First-principles data

r2SCAN predicts that Pb2(SO4)F2 (space group C2/c, #15) has a specific heat at constant volume at 298 K of 0.315 J g⁻¹ K⁻¹.

r²SCAN+rVV10 predicts that spinel Y2MgTe4 has a specific heat at constant volume at 298 K of 0.236 J g⁻¹ K⁻¹.

r²SCAN+rVV10 gives CsErZnSe3 (space group Cmcm, #63) a specific heat at constant volume at 298 K of 0.240 J g⁻¹ K⁻¹.

r2SCAN predicts that Sc4Zr3O12 (space group P-1, #2) has a specific heat at constant volume at 298 K of 0.558 J g⁻¹ K⁻¹.

r2SCAN gives ZnAlPS (space group R3m) a specific heat at constant volume at 298 K of 0.551 J g⁻¹ K⁻¹.

r2SCAN predicts that SrAl2(PO4)2F2 (space group P212121, #19) has a specific heat at constant volume at 298 K of 0.655 J g⁻¹ K⁻¹.

r²SCAN+rVV10 predicts that SnSO4 (space group P-1, #2) has a specific heat at constant volume at 298 K of 0.473 J g⁻¹ K⁻¹.

r²SCAN+rVV10 gives BaSrMgAsP (space group Cmc21, #36) a specific heat at constant volume at 298 K of 0.332 J g⁻¹ K⁻¹.

r2SCAN predicts that alpha-SrCN2 has a specific heat at constant volume at 298 K of 0.546 J g⁻¹ K⁻¹.

r2SCAN predicts that Ba4PtO6 (space group R-3c, #167) has a specific heat at constant volume at 298 K of 0.283 J g⁻¹ K⁻¹.

r2SCAN predicts that L21 Fe2NbAl has a specific heat at constant volume at 298 K of 0.375 J g⁻¹ K⁻¹.

r2SCAN predicts that BaY2MnS5 (space group I4/mcm, #140) has a specific heat at constant volume at 298 K of 0.393 J g⁻¹ K⁻¹.

r2SCAN predicts that ScCrS3 (space group R-3, #148) has a specific heat at constant volume at 298 K of 0.574 J g⁻¹ K⁻¹.

r2SCAN gives Zn2PtO4 (space group Imma, #74) a specific heat at constant volume at 298 K of 0.343 J g⁻¹ K⁻¹.

r²SCAN+rVV10 gives RbTbZnTe3 (space group Cmcm) a specific heat at constant volume at 298 K of 0.211 J g⁻¹ K⁻¹.

r2SCAN gives Sr2Cu2ZnO2Se2 (space group I4/mmm, #139) a specific heat at constant volume at 298 K of 0.372 J g⁻¹ K⁻¹.

r2SCAN gives Ca2BiInO6 (space group P21/c, #14) a specific heat at constant volume at 298 K of 0.407 J g⁻¹ K⁻¹.

r²SCAN+rVV10 predicts that vacancy-ordered double perovskite Cs2TeBr6 (space group Fm-3m) has a specific heat at constant volume at 298 K of 0.252 J g⁻¹ K⁻¹.

r²SCAN+rVV10 predicts that As2Te2S (space group P-1, #2) has a specific heat at constant volume at 298 K of 0.270 J g⁻¹ K⁻¹.

r2SCAN predicts that ThGeO4 (space group I41/a) has a specific heat at constant volume at 298 K of 0.308 J g⁻¹ K⁻¹.

r2SCAN predicts that L21 Fe2TaAl has a specific heat at constant volume at 298 K of 0.272 J g⁻¹ K⁻¹.

r2SCAN gives MgCuP (space group Pnma, #62) a specific heat at constant volume at 298 K of 0.575 J g⁻¹ K⁻¹.

r²SCAN+rVV10 gives CuGaI3Br (space group P1, #1) a specific heat at constant volume at 298 K of 0.244 J g⁻¹ K⁻¹.

r2SCAN gives Tl3BS3 (space group P21/m) a specific heat at constant volume at 298 K of 0.215 J g⁻¹ K⁻¹.